Computed values

BaPbSn2O6 in Pmm2 (-4.5% biaxial strain in the (010) plane) was studied in DFT-PBEsol, where its conduction-band effective mass equals 0.26 m_e.
TlGeAsO4 in P2_1/m was studied in r2SCAN+rVV10, where its conduction-band effective mass equals 0.65 m_e.
Within DFT (LDA), ordered MgS0.25Te0.75 in R3m is found to have a conduction-band effective mass of 0.21 m_e.
Within DFT (r2SCAN), Y2MoO3(SeO3)3 in P-1 is found to have a conduction-band effective mass of 8.90 m_e.
Within r2SCAN+rVV10, Pb2TcBr8 in C2/m is found to have a conduction-band effective mass of 10.00 m_e.
Within DFT (r2SCAN), NaBaNdSi3O9 in P2_12_12_1 is found to have a conduction-band effective mass of 0.47 m_e.
La7CoBr12 in R-3 was studied in r2SCAN+rVV10, where its conduction-band effective mass equals 5.30 m_e.
Rb3(SO4)F in I4/mcm was studied in DFT (r2SCAN), where its conduction-band effective mass equals 0.47 m_e.